Calculated properties

Zr7N8 [P-1], boron interstitial
functional: PBEsol
binding energy (BE) of one additional B atom: -1.24 eV
ΔV on adding one B atom: 0.2 Å³
change in the cell's net magnetic moment due to a single boron interstitial: 0.00 μB